[r2SCAN+rVV10] NbNi2As3 in Pmc21, No. 26: net magnetic moment = 0.0 μB per atom
[r2SCAN meta-GGA] Zr2OsPtSb2 in P21/m, No. 11: net magnetic moment = 0.0 μB per atom